Computed values

r2SCAN+U+rVV10 run on MnSnVO6 (#29) finished: unit cell volume = 379.1 Å³, number of atoms in the cell = 36
LDA run on aluminum antimonide (AlSb) finished: unit cell volume (8 atoms) = 227.0 Å³
EAM (force field) run on W4Ta7Mo5 (P-43m) finished: unit cell volume = 265.8 Å³, number of formula units Z = 1
PET-OMat-S (machine-learned potential) run on HfZrNi2Au (#65) finished: unit cell volume (Z = 4) = 326.2 Å³
r²SCAN run on Ti7In (#225) finished: unit cell volume = 566.7 Å³, number of formula units Z = 4
rVV10 run on Pb4V2O4(Se2O5)(SeO3)4 (#43) finished: unit cell volume = 4047 Å³, number of formula units Z = 8, volume per atom = 15.33 Å³
vdW-DF3-opt2 run on orthorhombic indium vanadate finished: unit cell volume = 327.1 Å³, number of formula units Z = 4
r2SCAN+rVV10 run on Tb2SnI2 (#166) finished: unit cell volume (hexagonal axes) = 524.9 Å³, number of atoms in the cell = 15
PET-OMat-S (machine-learned potential) run on Nb3Ni3SnGeSi2 (#6) finished: unit cell volume (10 atoms) = 158.6 Å³, volume per atom = 15.86 Å³
SevenNet-l3i5 (machine-learned potential) run on ThFeSe3 (#63) finished: unit cell volume = 410.6 Å³, number of atoms in the cell = 20
HSEsol run on MgZrIrIn (#216) finished: unit cell volume (16 atoms) = 278.2 Å³
PBEsol run on La4AlSbSe2 (P2/m) finished: unit cell volume (8 atoms) = 239.5 Å³
LDA run on Ti2Co (#139) finished: unit cell volume (Z = 2) = 79.67 Å³
r²SCAN run on CsRbSn2P2 (#11) finished: unit cell volume = 415.7 Å³, number of formula units Z = 2
PBEsol run on BaSr2Sb2 (#36) finished: unit cell volume = 777.3 Å³, number of atoms in the cell = 20
r²SCAN run on InGaAlBAs4 (#82) finished: unit cell volume (16 atoms) = 343.0 Å³
r2SCAN+U run on BaV4F12 (#139) finished: unit cell volume = 517.1 Å³, number of atoms in the cell = 34, volume per atom = 15.21 Å³
PET-MAD-S 1.6 (machine-learned potential) run on NbMo5 (#123) finished: unit cell volume = 96.68 Å³, number of atoms in the cell = 6
PBE run on tetragonal lead titanate (#99) (remark: doubtful: it relaxed to a cell whose proportions differ from the given one's by over 8%) finished: unit cell volume = 69.39 Å³, number of formula units Z = 1, volume per atom = 13.88 Å³
EAM (force field) run on Co2Pt3NiCuAu (#2) finished: unit cell volume = 209.1 Å³, number of atoms in the cell = 16, volume per atom = 13.07 Å³
r²SCAN run on PdCr3S6 (#148) finished: unit cell volume (hexagonal axes, 30 atoms) = 529.2 Å³
r2SCAN+rVV10 run on AlPoCl (#58) finished: unit cell volume = 369.4 Å³, number of atoms in the cell = 12
r²SCAN run on LuSbS (#139) finished: unit cell volume = 276.7 Å³, number of formula units Z = 4
r²SCAN run on magnesium iron hydride (Mg2FeH6) (#225) finished: unit cell volume (36 atoms) = 257.4 Å³, volume per atom = 7.149 Å³